Calculated properties

| Compound | Symmetry | Functional | Hole mobility at 600 K (AMSET) [cm²/(V s)] | p-type PF_max (AMSET, 600 K) [μW/(cm K²)] | p-type Seebeck coefficient S (10¹⁹ cm⁻³, 600 K, AMSET) [μV K⁻¹] | Peak p-type ZT at 600 K with an assumed lattice thermal conductivity | AMSET hole mobility along the second-best axis at 600 K [cm²/(V s)] | Intrinsic hole–polar-phonon scattering rate at 600 K [per ps] |
|---|---|---|---|---|---|---|---|---|
| wurtzite CdS | P63mc | AMSET without the carriers' screening of phonons (r²SCAN's bands fitted to HSE06's, with spin-orbit coupling) | 6 | 11.6 | 479 | 0.45 | 6 | 241.3 |